Simulation summary

Formula	Symmetry	Method	Result
TiTcPdAl	F-43m	r²SCAN	unit cell volume (16 atoms) 230.8 Å³
stannic oxide	P63mc	DFT-LDA	unit cell volume (Z = 2) 74.97 Å³; volume per atom 12.49 Å³
ZrNbO4	R-3m	GGA-PBEsol	unit-cell volume (hexagonal axes) 188.4 Å³; number of atoms in the cell 18; volume per atom 10.47 Å³
MgRh3In2	Cmmm	GGA-PBEsol	unit cell volume (Z = 4) 377.9 Å³